First-principles data

- K2NpS3 (C2/m): r2SCAN+rVV10 energy above hull 0.0 meV/atom, cohesive energy 4.43 eV/atom, density 4.18 g/cm³, formation energy with spin-orbit coupling -1.765 eV/atom
- Ca2CrO4 (Pna21): r2SCAN+U energy above hull 42 meV/atom, density 3.63 g/cm³
- Tl2GeTeO6 (R3): r2SCAN+rVV10 energy above hull 0.0 meV/atom, cohesive energy 4.17 eV/atom, density 7.15 g/cm³, formation energy with spin-orbit coupling -1.291 eV/atom
- Tl2ZnSiSe4 (I-42m): r2SCAN+rVV10 energy above hull 6 meV/atom, cohesive energy 3.36 eV/atom, density 6.67 g/cm³, formation energy with spin-orbit coupling -0.575 eV/atom